Calculations on BMnSi (No. 11) with r2SCAN yield a hull distance of 93 meV/atom, a cohesive energy of the solid of 4.92 eV/atom, a total DOS at the Fermi energy of 0.10 per eV per atom, a bare electronic specific heat coefficient γ of 0.69 mJ/(mol K²) and a density of 5.29 g cm⁻³.